DFT results

At the r2SCAN meta-GGA level, Mn4GaAlC2 (P-6m2) shows a Mn–C nearest-neighbor distance of 1.98 Å, a Mn–Ga nearest-neighbor distance of 2.65 Å and a Mn–Al nearest-neighbor distance of 2.68 Å.
At the r2SCAN meta-GGA level, Ni4PtCu4 (I4/mmm, tetragonal) shows a smallest nickel–nickel separation d_min of 2.47 Å, a smallest copper–copper separation d_min of 2.50 Å and a Pt–Cu nearest-neighbor distance of 2.56 Å.
At the r2SCAN meta-GGA level, PbAlO(BO3) (Pbcn) shows a B–O nearest-neighbor distance of 1.38 Å, an Al–O nearest-neighbor distance of 1.82 Å and a Pb–O nearest-neighbor distance of 2.32 Å.
At the r2SCAN meta-GGA level, ScHfFe2 (Fm-3m, cubic) shows a Hf–Fe nearest-neighbor distance of 2.75 Å and a Sc–Fe nearest-neighbor distance of 2.75 Å.
According to r²SCAN+U, SrFe2O4 (P21/c, monoclinic) has a Fe–O nearest-neighbor distance of 1.83 Å and a Sr–O nearest-neighbor distance of 2.42 Å.
At the r2SCAN meta-GGA level, BaHg6 (Pnma, orthorhombic) shows a smallest mercury–mercury separation d_min of 2.91 Å and a Ba–Hg nearest-neighbor distance of 3.54 Å.
According to r²SCAN+rVV10, gallium bismuthide (GaBi) (P4/nmm, tetragonal) has a Ga–Bi nearest-neighbor distance of 2.87 Å.
According to r²SCAN+rVV10, 8H-CdI2 (P3m1) has a Cd–I nearest-neighbor distance of 2.99 Å.